Computed values

At the DFT (r2SCAN) level, the rubidium gold selenide Rb10Au4Se [No. 166] shows a total magnetic moment per atom of 0.17 μ_B/atom.
At the DFT (r2SCAN) level, intermetallic Sc2CoGa2 [No. 12] shows a total magnetic moment per atom of 0.00 μ_B/atom.
According to r2SCAN+rVV10, MoO3 [C2/m] has a total magnetic moment per atom of 0.00 μ_B/atom.
At the DFT (r2SCAN) level, the lithium silver gold fluoride Li8Ag31AuF40 [No. 1] shows a total magnetic moment per atom of 0.00 μ_B/atom.
At the optPBE-vdW level, the calcium europium aluminum germanide CaEu2Al6Ge6 [No. 162] shows a total magnetic moment per atom of 0.92 μ_B/atom.
At the DFT (r2SCAN) level, intermetallic FeRu3 [No. 221] shows a total magnetic moment per atom of 0.00 μ_B/atom.
At the hybrid DFT (HSE06) level, the sodium rhodium fluoride NaRhF6 [No. 148] shows a total magnetic moment per atom of 0.25 μ_B/atom.
According to r2SCAN+rVV10, K4AmP2S8 [Ibam] has a total magnetic moment per atom of 0.00 μ_B/atom.
At the DFT (r2SCAN) level, intermetallic V3CoNi4 [No. 139] shows a total magnetic moment per atom of 0.28 μ_B/atom.
According to HSE06+D3, NaCl-type MgSe has a total magnetic moment per atom of 0.00 μ_B/atom.
At the r2SCAN+rVV10 level, AcAs [Fm-3m] shows a total magnetic moment per atom of 0.00 μ_B/atom.
At the DFT (r2SCAN) level, intermetallic HfAu2 [No. 139] shows a total magnetic moment per atom of 0.06 μ_B/atom.
At the DFT (r2SCAN) level, the lanthanum osmium oxide La3OsO8 [No. 2] shows a total magnetic moment per atom of 0.00 μ_B/atom.
According to WC, intermetallic Cr3Sn [No. 223] (on the lattice of Mo3Sn) has a total magnetic moment per atom of 0.00 μ_B/atom.
According to r2SCANh, MnGeBr4 [No. 12] (on the lattice of MnGeCl4) has a total magnetic moment per atom of 0.83 μ_B/atom.
At the DFT (r2SCAN) level, the rubidium lead neptunium oxide Rb2PbNpO6 [No. 225] shows a total magnetic moment per atom of 0.00 μ_B/atom.
According to DFT (PBEsol), L12 Fe3Ga (+3% shear strain between [001] and [110]) has a total magnetic moment per atom of 1.71 μ_B/atom.
According to DFT (r2SCAN), ThFeAsN [P4/nmm] has a total magnetic moment per atom of 0.00 μ_B/atom.
At the DFT (r2SCAN) level, intermetallic Pa3Tc2RuSn3 [No. 189] shows a total magnetic moment per atom of 0.00 μ_B/atom.
According to DFT (r2SCAN), the barium silver telluride BaAgTe2 [No. 14] has a total magnetic moment per atom of 0.00 μ_B/atom.
According to r2SCAN+rVV10, the lithium antimonide LiSb2 [No. 225] has a total magnetic moment per atom of 0.00 μ_B/atom.
According to hybrid DFT (HSE06), the (100) surface of Fe3Pt2Ni [C2/m] (6.4 Å film) has a total magnetic moment per atom of 1.92 μ_B/atom.
At the DFT (r2SCAN) level, the yttrium manganese copper arsenide YMnCuAs2 [No. 119] (on the lattice of YMnCuP2) (remark: doubtful: it relaxed to a cell whose proportions differ from the given one's by over 8%) shows a total magnetic moment per atom of 0.70 μ_B/atom.
At the r2SCAN+D4 level, intermetallic LiPt2Bi4 [No. 166] shows a total magnetic moment per atom of 0.00 μ_B/atom.
At the LAK level, garnet-type Co3Al2Si3O12 (remark: in its own antiferromagnetic order) shows a total magnetic moment per atom of 0.00 μ_B/atom.
According to DFT (r2SCAN), intermetallic Pt3Ag2 [No. 63] has a total magnetic moment per atom of 0.00 μ_B/atom.
According to DFT (r2SCAN), the sodium aluminum telluride NaAlTe2 [No. 152] has a total magnetic moment per atom of 0.00 μ_B/atom.
According to revPBE, the lanthanum ruthenium phosphide LaRu4P12 [No. 204] has a total magnetic moment per atom of 0.00 μ_B/atom.
According to DFT (r2SCAN), intermetallic Nb2MoFe [No. 123] has a total magnetic moment per atom of 0.33 μ_B/atom.
According to DFT (r2SCAN), the calcium copper phosphide CaCuP [No. 194] has a total magnetic moment per atom of 0.00 μ_B/atom.
At the r2SCAN+rVV10 level, Gd2TeSe2 [No. 71] shows a total magnetic moment per atom of 0.00 μ_B/atom.
At the DFT (PBEsol) level, the chromium bismuth sulfide CrBiS2 [No. 12] (remark: doubtful: it relaxed to a cell whose proportions differ from the given one's by over 8%) shows a total magnetic moment per atom of 0.00 μ_B/atom.